First-principles data

Calculations on Li2AlBSe4 (I-4) with PET-OMAD-S (machine-learned potential) yield a unit-cell volume (Z = 2) of 323.7 Å³.

With DFT (r2SCAN), we obtain for PtPd2H2 (Cmc21) a unit cell volume of 211.2 Å³, a number of formula units Z of 4 and a volume per atom of 10.56 Å³.

With DFT (PBE), we obtain for PdLuGe (P63mc) a unit cell volume of 115.5 Å³ and a number of formula units Z of 2.

Calculations on Ag4Cd3Sc (Im-3m) with DFT (PBE) yield a volume of the unit cell (Z = 2) of 314.5 Å³ and a volume per atom of 19.65 Å³.